PBEsol+DMFT at 600 K with a fixed double counting predicts that Ti3Fe3BeSi2 (titanium iron beryllium silicide) (P-62m, no. 189) (double counting: fixed, bands: pbesol, kelvin: 600) has a share of the density of states projected onto magnetic ions at the poorer gap edge in dynamical mean-field theory (0 if there is no gap or a wide band sets it) of 0.00 % and an electronic heat capacity coefficient by DMFT of 15.3 mJ/(mol K²).
PBEsol+DMFT at 600 K with a fixed double counting gives Ti5Fe3 (P4/mmm) a share of the density of states projected onto magnetic ions at the poorer gap edge in dynamical mean-field theory (0 if there is no gap or a wide band sets it) of 0.00 % and an electronic heat capacity coefficient by DMFT of 19.92 mJ/(mol K²).
PBEsol+DMFT at 600 K with a fixed double counting predicts that Cr2GeC MAX phase (P63/mmc) (double counting: fixed, bands: pbesol, kelvin: 600) has a share of the density of states projected onto magnetic ions at the poorer gap edge in dynamical mean-field theory (0 if there is no gap or a wide band sets it) of 0.00 % and an electronic heat capacity coefficient by DMFT of 17.6 mJ/(mol K²). Measurements on Cr2GeC (Cr2AlC type, P63/mmc) find a Sommerfeld coefficient of 26.12 mJ/(mol K²) (specific heat).
r2SCAN+DMFT at 600 K with a fixed double counting gives LuVGe (lutetium vanadium germanide) (I4/mmm, no. 139) (double counting: fixed, bands: r2scan, kelvin: 600) a share of the density of states projected onto magnetic ions at the poorer gap edge in dynamical mean-field theory (0 if there is no gap or a wide band sets it) of 0.00 % and an electronic heat capacity coefficient by DMFT of 12.9 mJ/(mol K²).
PBEsol+DMFT at 600 K predicts that Na4PbNiO3 (sodium lead nickel oxide) (P4/mmm, no. 123) (double counting: following, bands: pbesol, kelvin: 600) has a share of the density of states projected onto magnetic ions at the poorer gap edge in dynamical mean-field theory (0 if there is no gap or a wide band sets it) of 0.00 % and an electronic heat capacity coefficient by DMFT of 2.7 mJ/(mol K²).
PBEsol+DMFT at 600 K with a fixed double counting gives V3ZnN (vanadium zinc nitride) (Cmcm, no. 63) (double counting: fixed, bands: pbesol, kelvin: 600) a share of the density of states projected onto magnetic ions at the poorer gap edge in dynamical mean-field theory (0 if there is no gap or a wide band sets it) of 0.00 % and an electronic heat capacity coefficient by DMFT of 10.5 mJ/(mol K²).
PBEsol+DMFT at 600 K with a fixed double counting predicts that Hf2ZrNi9 intermetallic (P-3m1, no. 164) (double counting: fixed, bands: pbesol, kelvin: 600) has a share of the density of states projected onto magnetic ions at the poorer gap edge in dynamical mean-field theory (0 if there is no gap or a wide band sets it) of 0.00 % and an electronic heat capacity coefficient by DMFT of 13 mJ/(mol K²).
PBEsol+DMFT at 600 K with a fixed double counting predicts that TiV2Ge (titanium vanadium germanide) (P42/mmc, no. 131) (double counting: fixed, bands: pbesol, kelvin: 600) has a share of the density of states projected onto magnetic ions at the poorer gap edge in dynamical mean-field theory (0 if there is no gap or a wide band sets it) of 0.00 % and an electronic heat capacity coefficient by DMFT of 26.0 mJ/(mol K²).
PBEsol+DMFT at 600 K with a fixed double counting gives Ti3Nb2Mo intermetallic (P21/m, no. 11) a share of the density of states projected onto magnetic ions at the poorer gap edge in dynamical mean-field theory (0 if there is no gap or a wide band sets it) of 0.00 % and an electronic heat capacity coefficient by DMFT of 19.14 mJ/(mol K²).
PBEsol+DMFT at 600 K with a fixed double counting predicts that GdCoGe (P4/nmm) (double counting: fixed, bands: pbesol, kelvin: 600) has a share of the density of states projected onto magnetic ions at the poorer gap edge in dynamical mean-field theory (0 if there is no gap or a wide band sets it) of 0.00 % and an electronic heat capacity coefficient by DMFT of 14.4 mJ/(mol K²).
PBEsol+DMFT at 600 K with a fixed double counting predicts that Ni8Ir intermetallic (I4/mmm, no. 139) has a share of the density of states projected onto magnetic ions at the poorer gap edge in dynamical mean-field theory (0 if there is no gap or a wide band sets it) of 0.00 % and an electronic heat capacity coefficient by DMFT of 99.9 mJ/(mol K²).
r2SCAN+DMFT at 600 K with a fixed double counting gives LiScMg2Cr4Si4 (P4/nmm) a share of the density of states projected onto magnetic ions at the poorer gap edge in dynamical mean-field theory (0 if there is no gap or a wide band sets it) of 0.00 % and an electronic heat capacity coefficient by DMFT of 58 mJ/(mol K²).
PBEsol+DMFT at 600 K with a fixed double counting predicts that ZrFeSi (zirconium iron silicide) (P-62m, no. 189) (double counting: fixed, bands: pbesol, kelvin: 600) has a share of the density of states projected onto magnetic ions at the poorer gap edge in dynamical mean-field theory (0 if there is no gap or a wide band sets it) of 0.00 % and an electronic heat capacity coefficient by DMFT of 12 mJ/(mol K²).
PBEsol+DMFT at 600 K with a fixed double counting gives Ti3Mn4Al (Im-3m) (double counting: fixed, bands: pbesol, kelvin: 600) a share of the density of states projected onto magnetic ions at the poorer gap edge in dynamical mean-field theory (0 if there is no gap or a wide band sets it) of 0.00 % and an electronic heat capacity coefficient by DMFT of 69.6 mJ/(mol K²).
PBEsol+DMFT at 600 K with a fixed double counting predicts that γ-brass Co2Zn11 has a share of the density of states projected onto magnetic ions at the poorer gap edge in dynamical mean-field theory (0 if there is no gap or a wide band sets it) of 0.00 % and an electronic heat capacity coefficient by DMFT of 17.0 mJ/(mol K²).
PBEsol+DMFT at 600 K with a fixed double counting gives L12 Ni3Ge a share of the density of states projected onto magnetic ions at the poorer gap edge in dynamical mean-field theory (0 if there is no gap or a wide band sets it) of 0.00 % and an electronic heat capacity coefficient by DMFT of 8 mJ/(mol K²).
PBEsol+DMFT at 600 K with a fixed double counting gives V6C5 (vanadium carbide) (P3112, no. 151) a share of the density of states projected onto magnetic ions at the poorer gap edge in dynamical mean-field theory (0 if there is no gap or a wide band sets it) of 0.00 % and an electronic heat capacity coefficient by DMFT of 14.7 mJ/(mol K²).
PBEsol+DMFT at 600 K with a fixed double counting predicts that Ca5Ni3 intermetallic (I4/mcm, no. 140) has a share of the density of states projected onto magnetic ions at the poorer gap edge in dynamical mean-field theory (0 if there is no gap or a wide band sets it) of 0.00 % and an electronic heat capacity coefficient by DMFT of 13.44 mJ/(mol K²).
PBEsol+DMFT at 600 K with a fixed double counting predicts that Ti3TaAl2C2 (titanium tantalum aluminum carbide) (P3m1, no. 156) has a share of the density of states projected onto magnetic ions at the poorer gap edge in dynamical mean-field theory (0 if there is no gap or a wide band sets it) of 0.00 % and an electronic heat capacity coefficient by DMFT of 6.64 mJ/(mol K²).
r2SCAN+DMFT at 600 K with a fixed double counting gives Ti7Mn8In (Pm-3m) (double counting: fixed, bands: r2scan, kelvin: 600) a share of the density of states projected onto magnetic ions at the poorer gap edge in dynamical mean-field theory (0 if there is no gap or a wide band sets it) of 0.00 % and an electronic heat capacity coefficient by DMFT of 125 mJ/(mol K²).
r2SCAN+DMFT at 600 K with a fixed double counting predicts that TiNbMn2Ge2 (titanium niobium manganese germanide) (P-62m, no. 189) (double counting: fixed, bands: r2scan, kelvin: 600) has a share of the density of states projected onto magnetic ions at the poorer gap edge in dynamical mean-field theory (0 if there is no gap or a wide band sets it) of 0.00 % and an electronic heat capacity coefficient by DMFT of 22.8 mJ/(mol K²).
PBEsol+DMFT at 600 K with a fixed double counting gives HfTi3 intermetallic (P6/mmm, no. 191) (double counting: fixed, bands: pbesol, kelvin: 600) a share of the density of states projected onto magnetic ions at the poorer gap edge in dynamical mean-field theory (0 if there is no gap or a wide band sets it) of 0.00 % and an electronic heat capacity coefficient by DMFT of 9.612 mJ/(mol K²).
PBEsol+DMFT at 600 K with a fixed double counting gives Hf4TiC5 (I4/m) a share of the density of states projected onto magnetic ions at the poorer gap edge in dynamical mean-field theory (0 if there is no gap or a wide band sets it) of 0.00 % and an electronic heat capacity coefficient by DMFT of 3.24 mJ/(mol K²).
r2SCAN+DMFT at 600 K with a fixed double counting predicts that Ti4GaC2 (titanium gallium carbide) (Cmcm, no. 63) has a share of the density of states projected onto magnetic ions at the poorer gap edge in dynamical mean-field theory (0 if there is no gap or a wide band sets it) of 0.00 % and an electronic heat capacity coefficient by DMFT of 9.59 mJ/(mol K²).